Within r²SCAN+U, CuF3V [R-3c] is found to have a total magnetic moment per atom of 0.0 μ_B/atom.